Simulation summary

At the PET-OMAD-S (machine-learned potential) level, Al2RuNi in No. 225 shows a volume of the conventional unit cell (16 atoms) of 198.5 Å³.
At the DFT (PBE) level, SnCa in No. 63 shows a volume of the conventional unit cell (Z = 4) of 246.7 Å³.
At the DFT (PBE) level, h-scandium mononitride shows a volume of the conventional unit cell (Z = 2) of 54.04 Å³.
According to r2SCAN+rVV10, FeGa3 (iron trigallide) in No. 136 has a volume of the conventional unit cell (Z = 4) of 245.8 Å³.
According to DFT (r2SCAN), Zn10Pd2Y in No. 69 has a volume of the conventional unit cell of 807.6 Å³ and a number of atoms in the cell of 52.
At the DFT (r2SCAN) level, AgBa2NaH6 in No. 225 shows a volume of the conventional unit cell of 586.4 Å³ and a number of atoms in the cell of 40.
According to DFT (PBEsol), WLuN3 in No. 6 has a volume of the conventional unit cell (5 atoms) of 72.03 Å³ and a volume per atom of 14.41 Å³.
According to DFT (PBEsol), TiZrHf2O8 in No. 121 has a volume of the conventional unit cell of 258.0 Å³ and a number of formula units Z of 2.
At the PET-OMAD-S+D3(BJ) (machine-learned potential) level, GeCl3 in No. 148 shows a volume of the conventional unit cell (hexagonal axes) of 679.6 Å³ and a number of atoms in the cell of 24.
According to r2SCAN+U, Cu3Fe(PO4)4 in Pm has a volume of the conventional unit cell of 296.9 Å³ and a number of atoms in the cell of 24.
According to DFT (r2SCAN), ZnCu2SiTeSe3 in No. 1 has a volume of the conventional unit cell of 179.3 Å³ and a number of formula units Z of 1.
At the hybrid DFT (HSE06) level, Cd4OSe2S in No. 7 shows a volume of the conventional unit cell of 391.3 Å³ and a number of atoms in the cell of 16.
According to PET-OMat-S (machine-learned potential), AlTi4GeC2 in No. 187 has a volume of the conventional unit cell of 109.8 Å³ and a number of atoms in the cell of 8.
According to rev-vdW-DF2, Al2PtSe4 in No. 164 has a volume of the conventional unit cell of 167.6 Å³ and a number of atoms in the cell of 7.
According to DFT (PBE), Ga2AuNiBa in No. 129 has a volume of the conventional unit cell (Z = 2) of 216.1 Å³.
According to DFT (r2SCAN), In3Y2La3 in No. 71 has a volume of the conventional unit cell (Z = 2) of 506.9 Å³ and a volume per atom of 31.68 Å³.
At the WC level, CdIn2O4 (cadmium indate) in No. 111 shows a volume of the conventional unit cell of 120.9 Å³, a number of formula units Z of 1 and a volume per atom of 17.28 Å³.
According to DFT (r2SCAN), SnPd4Sb3 in No. 44 has a volume of the conventional unit cell (16 atoms) of 326.9 Å³.
At the DFT (PBEsol) level, half-Heusler BiCoHf shows a volume of the conventional unit cell (12 atoms) of 228.9 Å³.
At the r2SCAN-L level, Cd2SnSSe2 in No. 156 shows a volume of the conventional unit cell of 142.3 Å³ and a number of formula units Z of 1.
At the MACE-MPA-0 (machine-learned potential) level, Li4SbVO6 in No. 5 shows a volume of the conventional unit cell (24 atoms) of 232.9 Å³.
According to PET-OMat-S (machine-learned potential), Au2TaZr5 in No. 115 has a volume of the conventional unit cell of 164.4 Å³ and a number of formula units Z of 1.
At the DFT (r2SCAN) level, Ba3Sr2O8F2 in No. 12 shows a volume of the conventional unit cell of 478.8 Å³, a number of atoms in the cell of 30 and a volume per atom of 15.96 Å³.
At the vdW-DF3-opt1 level, CaBaSb in No. 129 shows a volume of the conventional unit cell (Z = 2) of 213.4 Å³.
According to DFT (r2SCAN), Sn5Se3Te2 in No. 166 has a volume of the conventional unit cell (hexagonal axes, 30 atoms) of 875.6 Å³.
According to DFT (r2SCAN), Au6La2Ca in No. 191 has a volume of the conventional unit cell (9 atoms) of 215.0 Å³.
According to DFT (PBEsol), NiFeMn in No. 156 has a volume of the conventional unit cell (3 atoms) of 30.52 Å³.
At the DFT (LDA) level, Al3GaInN5 in No. 160 shows a volume of the conventional unit cell (hexagonal axes) of 340.8 Å³, a number of formula units Z of 3 and a volume per atom of 11.36 Å³.
At the DFT (PBEsol) level, BiIn4Ag2SbSe4 in No. 21 shows a volume of the conventional unit cell (24 atoms) of 723.9 Å³ and a volume per atom of 30.16 Å³.
According to DFT (r2SCAN), Ti4CdB6 in P-6m2 has a volume of the conventional unit cell (11 atoms) of 115.2 Å³ and a volume per atom of 10.47 Å³.
At the DFT (PBE) level, Al2PbCeO6 in No. 155 shows a volume of the conventional unit cell (hexagonal axes, Z = 3) of 332.6 Å³.
According to PET-MAD-S 1.6 (machine-learned potential), SnHfO4 in No. 65 has a volume of the conventional unit cell of 147.9 Å³ and a number of atoms in the cell of 12.